r2SCAN+rVV10 gives Cs<sub>3</sub>RbPu<sub>2</sub>Br<sub>9</sub> (C2/m) an energy above hull of 28 meV/atom, a cohesive energy of 3.57 eV/atom, a states at Fermi level of 0.43 per eV per atom, an unenhanced Sommerfeld coefficient of 15.2 mJ/(mol K²), a density of 4.53 g/cm³ and a formation energy with spin-orbit coupling of -1.942 eV/atom.
r²SCAN predicts that HfTiSn (P4/nmm) has an energy above hull of 23 meV/atom, a cohesive energy of 5.18 eV/atom, a states at Fermi level of 0.49 per eV per atom, an unenhanced Sommerfeld coefficient of 3.48 mJ/(mol K²), a density of 9.28 g/cm³ and a formation energy with spin-orbit coupling of -0.412 eV/atom.
r²SCAN predicts that YPd6Ge4 (P-6m2) has an energy above hull of 0.0 meV/atom, a cohesive energy of 4.69 eV/atom, a states at Fermi level of 0.38 per eV per atom, an unenhanced Sommerfeld coefficient of 9.9 mJ/(mol K²) and a density of 9.41 g/cm³.
r²SCAN gives ZrCuGe (I4/mmm) an energy above hull of 0.0 meV/atom, a cohesive energy of 5.13 eV/atom, a states at Fermi level of 0.27 per eV per atom, an unenhanced Sommerfeld coefficient of 1.89 mJ/(mol K²) and a density of 7.71 g/cm³.
r2SCAN+U predicts that BaVSi<sub>2</sub>O<sub>7</sub> (Cmcm) has a vibrational entropy (50 K) of 12 J/(mol K), a vibrational entropy (100 K) of 48 J/(mol K), a vibrational entropy (200 K) of 125 J/(mol K), a vibrational entropy (298 K) of 191 J/(mol K), a vibrational entropy (600 K) of 342 J/(mol K) and a vibrational entropy (1000 K) of 471 J/(mol K).
a learned potential, harmonic, on a structure that the potential relaxed and DFT didn't gives SrGa<sub>2</sub>Br<sub>6</sub> (P4<sub>2</sub>/m) a ratio of the lowest phonon gap's upper edge to its lower (1 if there is no gap) by a learned potential of 1.08, a zero-point energy by a learned potential of 22.3 meV per atom and a vibrational entropy at 298 K by a learned potential of 417.6 J/(mol K).
r²SCAN predicts that MgFe<sub>3</sub>Rh<sub>4</sub> (Pmmm) has an energy above hull of 10 meV/atom, a cohesive energy of 5.02 eV/atom, a states at Fermi level of 0.29 per eV per atom, an unenhanced Sommerfeld coefficient of 5.52 mJ/(mol K²) and a density of 9.15 g/cm³.
r2SCAN+U, quasi-harmonic to first order, at constant pressure, with the electrons' part, if any gives Mg<sub>7</sub>NiO<sub>8</sub> (P4/mmm) a heat capacity at constant pressure at 300 K by r2SCAN+U of 304 J/(mol K).
r2SCAN+rVV10, harmonic, at constant volume predicts that Ga<sub>2</sub>Se<sub>5</sub> (P2<sub>1</sub>2<sub>1</sub>2) has a harmonic heat capacity at 298 K by r2SCAN of 165.2 J/(mol K).
r²SCAN predicts that Au<sub>8</sub>InGa<sub>2</sub> (C2/m) has an energy above hull of 29 meV/atom, a cohesive energy of 3.33 eV/atom, a states at Fermi level of 0.23 per eV per atom, an unenhanced Sommerfeld coefficient of 6.1 mJ/(mol K²), a density of 15.23 g/cm³ and a formation energy with spin-orbit coupling of -0.110 eV/atom.
r2SCAN+rVV10 gives alpha-AuSe (C2/m) an energy above hull of 0.0 meV/atom, a cohesive energy of 3.34 eV/atom, a states at Fermi level of 0.10 per eV per atom, an unenhanced Sommerfeld coefficient of 0.48 mJ/(mol K²), a density of 9.75 g/cm³ and a formation energy with spin-orbit coupling of -0.082 eV/atom. When AuSe (monoclinic, C2/m) is measured, the formation enthalpy is -7.9 kJ/mol (298 K).
r²SCAN predicts that ZrTiB<sub>4</sub> (Immm) has an energy above hull of 49 meV/atom, a cohesive energy of 6.90 eV/atom, a states at Fermi level of 0.11 per eV per atom, an unenhanced Sommerfeld coefficient of 1.50 mJ/(mol K²) and a density of 5.33 g/cm³.